r²SCAN+rVV10 predicts that single-layer PtS2 contacted by Ag(110) has a work of adhesion W_adh for rigid separation of 0.903 J/m2, an interface distance d of 2.316 angstrom, a WF of the contact of 4.139 eV and a vacuum level shift on adding the 2D layer of 0.869 eV.